Computed values

- MgSb₂O₆ (101) with a Ni₃C (011̄2) overlayer: r2SCAN+rVV10 (remark: this method failed a lab check: work of separation) work of separation per unit area 2.01 J/m^2